WC predicts that the (111) surface of cubic Pd6Zn2B (No. 225) (4.6 Å thick) (remark: doubtful) has a work function Φ of 4.94 eV.
r2SCAN meta-GGA predicts that the (102) surface of SrPd2Ge2 (I4/mmm) has a work function Φ of 3.33 eV.
r2SCAN meta-GGA gives the (101) surface of tetragonal Ni4Ir3 (No. 139) (terminated by a half layer of Ni, with a half layer of Ir, a half layer of Ni, Ir, Ni and Ni beneath) a work function Φ of 4.70 eV.
r2SCAN meta-GGA gives the (111) surface of cubic TiCoPtZn (No. 216) (Zn-terminated, with Pt beneath) a work function Φ of 4.68 eV.
HSE06 hybrid DFT predicts that the (100) surface of BaAg5Zn2 (Immm) (10.4 Å film) has a work function Φ of 3.29 eV.
DFT (PBEsol) gives the (001) surface of monoclinic VP4 (No. 15) (10.8 Å thick) a work function Φ of 5.04 eV.
r2SCAN meta-GGA predicts that the (11-20) surface of La5Ru19P12 (P-62m) (ending in 2 P over Ru) has a work function Φ of 3.62 eV.
r2SCAN meta-GGA predicts that the (110) surface of tetragonal RhNi4 (No. 139) (5.4 Å thick) has a work function Φ of 4.89 eV.